Simulation summary

At the HSE06 with spin–orbit coupling level, electrons in the conduction band of AuCdSb in F-43m, No. 216 shows a Seebeck coefficient at 600 K and a carrier concentration of 1e+18 cm⁻³ of 6 uV/K, a Seebeck coefficient at 600 K and a carrier concentration of 1e+19 cm⁻³ of 6 uV/K, a Seebeck coefficient at 600 K and a carrier concentration of 1e+20 cm⁻³ of 6 uV/K and a Seebeck coefficient at 600 K and a carrier concentration of 1e+21 cm⁻³ of 2 uV/K.

According to r2SCAN+rVV10, amorphous Ge35Te34As31 (remark: a learned potential made the glass) has a ρ of 5.30 g/cm³.

According to r²SCAN, Y5Au2Sb in I4/mcm, No. 140 has an average Bader charge of Y of 1.48 e, an average Bader charge of Au of -2.46 e and an average Bader charge of Sb of -2.20 e.

According to r²SCAN, V2Tc in Cmmm, No. 65 has a mass density of 8.24 g/cm³, an E_compound − E_competing phases of 31 meV/atom, an E_coh per atom of 5.56 eV per atom and a D(E_F) of 0.59 per eV per atom.

At the r²SCAN level, Cs3KCr2O8 in P-3m1, No. 164 shows a V_zz(K) of -1.36 ×10²¹ V/m², an asymmetry parameter of the electric field gradient at K of 0.00, an absolute value of eQV_zz/h at the potassium nucleus of 1.99 MHz, a highest NQR transition frequency for K of 0.993 MHz, a V_zz(Cr) of -1.03 ×10²¹ V/m² and an asymmetry parameter of the electric field gradient at Cr of 0.00.

At the r2SCAN+rVV10 with HSE06 band edges level, F on S's site in Sb2Te2S in R-3m (in the growth that favours it most) shows a formation energy at the VBM for charge state +1 of 0.55 eV, a formation energy at the VBM for charge state 0 of 1.00 eV and a formation energy at the VBM for charge state -1 of 1.64 eV.

At the r²SCAN level, Mg5Pt2Ga5 in C2/m, No. 12 shows a Pt 5d partial density of states at the Fermi level per eV per Pt atom of 0.17, a Ga 4s partial density of states at the Fermi level per eV per Ga atom of 0.062 and a Ga 4p partial density of states at the Fermi level per eV per Ga atom of 0.40.

According to r²SCAN, LaTaN3 in Cm, No. 8 has a F_vib(50 K) of 67 meV/atom, a F_vib(100 K) of 65 meV/atom, a F_vib(200 K) of 55 meV/atom, a F_vib(298 K) of 37 meV/atom, a F_vib(600 K) of -53 meV/atom and a F_vib(1000 K) of -228 meV/atom.

According to r²SCAN, RbLi2Sb in R3m, No. 160 has a calculated min. direct gap of 0.673 eV.

At the r²SCAN level, Sr3Pt2Zn3 in Cmcm, No. 63 shows a Fermi-level density of states of 0.51 per eV per atom.

At the r²SCAN level, Pt4Cu5Al in P-1, No. 2 shows a Fermi-level density of states of 0.34 per eV per atom.

According to r²SCAN, Ca3HfRh4 in P4/mmm, No. 123 has an elastic constant C11 of 161 GPa, an elastic constant C12 of 66.1 GPa, an elastic constant C13 of 68.6 GPa, an elastic constant C33 of 124 GPa, an elastic constant C44 of 41.5 GPa and an elastic constant C66 of 43.0 GPa.

At the PBEsol+DMFT level, L12 TiCo3 in Pm-3m (+1.5% biaxial strain in the (001) plane) shows a largest persistent d-electron local moment in the paramagnet of 0.456 Bohr magnetons, a largest instantaneous d-shell moment m_inst of 1.617 Bohr magnetons and a mass enhancement m*/m of 1.713.

According to r²SCAN, K2Ba(SO4)2 in R-3m has an E_hull of 0.0 meV/atom, an E_coh per atom of 4.73 eV per atom and a mass density of 3.56 g/cm³.

According to ensemble Monte Carlo (on r2SCAN's valleys corrected by HSE06), AgGa2AsS2 in I-4m2, No. 119 (bands: hse06, direction: fastest, kelvin: 300, field: 100, length: 50) has a peak electron drift velocity of 1.86 10⁷ cm/s, a field E at which electron v_d reaches 90% of v_max of 21 kV/cm, an electric field at peak electron drift velocity of 29 kV/cm, a percentage fall in electron velocity from its maximum on doubling the field of 30 %, an electron drift velocity under an applied field of 100 kV/cm of 0.93 10⁷ cm/s and an ensemble-averaged electron energy at a field strength of 100 kV/cm of 0.688 eV.

According to optB88-vdW, ZrNbN2 in P4/mmm, No. 123 (shear strain of +2.25% between the [110] and [001] directions) has a lowest q = 0 optical phonon frequency ν_opt (minus sign if imaginary) of 151.3 cm^-1.

At the r²SCAN level, zinc molybdate (ZnMoO4) in I41/a, No. 88 shows a conduction-band effective mass of 1.07 m₀.

According to r2SCAN+rVV10, FeTeMoO6 in P21212 (remark: not the ground state) has a magnetization M of 0.44 μB/atom.

According to r2SCAN+U, Sr4CuFe3O12 in Im-3m, No. 229 has a K_0 of 148 GPa.

At the r²SCAN level, BaSc2As2O in P4/mmm shows a reflectivity for light of wavelength 450 nm of 34 %, a reflectivity for light of wavelength 550 nm of 29 %, a reflectivity for light of wavelength 633 nm of 28 % and a reflectivity for light of wavelength 650 nm of 29 %.

According to GGA-PBEsol, K4GaBr5 in I4 (+1% biaxial strain in the (001) plane) has a cell volume per atom of 34.6 Å^3/atom.

According to HSE06 with spin–orbit coupling, electrons in the conduction band of HfOSe in P213, No. 198 has a Seebeck coefficient at 600 K and a carrier concentration of 1e+18 cm⁻³ of -704 uV/K, a Seebeck coefficient at 600 K and a carrier concentration of 1e+19 cm⁻³ of -506 uV/K, a Seebeck coefficient at 600 K and a carrier concentration of 1e+20 cm⁻³ of -312 uV/K and a Seebeck coefficient at 600 K and a carrier concentration of 1e+21 cm⁻³ of -139 uV/K.

According to r2SCAN+rVV10, LaYAg2Bi4 in P4mm, No. 99 has a K_0 of 64 GPa.

In experiments on YAlO3 (Pnma), the bulk modulus is 192 GPa. At the HSE level, YAlO3 in Pnma shows a K_HSE06 of 210 GPa, a shear modulus (HSE06) of 125 GPa and a Young's modulus E from the HSE06 hybrid functional of 314 GPa.

According to r2SCAN+rVV10, MnC2N2SeS in Cm, No. 8 (remark: not the ground state; doubtful) has a harmonic average of the effective mass of holes over crystal directions of 3.373 m₀.

According to r²SCAN, the 155Gd Mössbauer spectrum of GdYb(PO4)2 in I-4m2 has a Gd Mössbauer isomer shift with respect to a source in SmPd3 of 0.57 mm/s, a signed quadrupole coupling constant (QCC) of Gd of -2.23 mm/s, a V_zz(Gd) of -5.08 ×10²¹ V/m² and an asymmetry parameter of the electric field gradient at Gd of 0.00.

At the r²SCAN level, dilute Hf at the Mo position in α-molybdenum monoboride shows a solution energy referenced to the solute chemical potential at saturation of 0.38 eV and a misfit volume ΔV of 3.9 Å³ per solute atom.

According to r²SCAN, W4H3 in I-43d, No. 220 has a mass density of 17.27 g/cm³, an E_compound − E_competing phases of 389 meV/atom, an E_coh per atom of 5.17 eV per atom and a D(E_F) of 0.58 per eV per atom.

According to GGA-PBEsol, V3Nb3Pt2 in R32, No. 155 (in the unit cell of Ta3Nb3Pt2) has a density of states within about 0.2 eV of the Fermi energy of 1.451 states/eV per atom, a spin polarization near the Fermi level of 17.98 % and a maximum local spin moment of 0.343 Bohr magnetons.

According to r2SCAN+U+rVV10, TlWBr3Cl3 in Cm, No. 8 has a hole effective mass along the a axis of 1.0 m₀, a m_h* along b of 2.5 m₀ and a m_h* (⊥ ab plane) of 3.2 m₀.

At the r²SCAN level, Mg4Pd2Sn3 in C2/m (remark: metallic, and in good metals electrons carry most of the heat) shows a B/G of 2.85, a longitudinal speed of sound of 4.12 km s⁻¹, a S-wave velocity V_S of 2.01 km s⁻¹, a Debye sound velocity v_D of 2.26 km s⁻¹, a Debye temperature of 246 K and a κ_L,min of 0.60 W m⁻¹ K⁻¹.

According to r2SCAN with HSE06 band edges, antisite Y on the In sublattice in YMgInS4 in Imma, No. 74 (in the growth regime where the defect forms most readily) has a formation energy with the Fermi level at midgap of 0.61 eV.